When tetragonal PaNpN2Se (space group I4mm) is calculated with r2SCAN, the net magnetic moment μ is 0.80 μB/atom.

When Ba3Sc2F12 (space group P4/mbm) is calculated with r2SCAN, the net magnetic moment μ is 0.00 μB/atom.

When tetragonal VCr2PtN (space group P4/mmm) is calculated with r2SCAN, the net magnetic moment μ is 0.00 μB/atom.

We ran r2SCAN+U+rVV10 on Na2SrMnCl6 (space group R3) and found that its net magnetic moment μ is 0.50 μB/atom.

We ran r2SCAN on tetragonal Y6MgIn (space group P4/mmm) and found that its net magnetic moment μ is 0.42 μB/atom.

When CuMo3O10·H2O (space group Pnma) is calculated with r2SCAN, the net magnetic moment μ is 0.00 μB/atom.

We ran r2SCAN on O3-NaTiS2 and found that its net magnetic moment μ is 0.00 μB/atom.

We ran r2SCAN+rVV10 on monoclinic Ti3NbAs5 (space group C2/m) and found that its net magnetic moment μ is 0.00 μB/atom.

When SrCaNi3 (space group P3m1) is calculated with r2SCAN+rVV10, the net magnetic moment μ is 0.12 μB/atom.

When trigonal RhPd2 (space group P-3m1) is calculated with PBEsol, the net magnetic moment μ is 0.00 μB/atom.

When orthorhombic ZrMo2O8 is calculated with r2SCANh, the net magnetic moment μ is 0.00 μB/atom.

We ran r2SCAN+rVV10 on Pd2AsSe (space group P-6m2) and found that its net magnetic moment μ is 0.00 μB/atom.

When tetragonal Co2Pt2GeSi (space group P4mm) is calculated with r2SCAN, the net magnetic moment μ is 0.30 μB/atom.

When Ag2Zn2O5 (space group Pna21) is calculated with r2SCAN, the net magnetic moment μ is 0.00 μB/atom.

We ran r2SCAN on CuAl2PN4 (space group I-42m) and found that its net magnetic moment μ is 0.00 μB/atom.

We ran r2SCAN on orthorhombic Mg2CoGa3 (space group Cmcm) and found that its net magnetic moment μ is 0.00 μB/atom.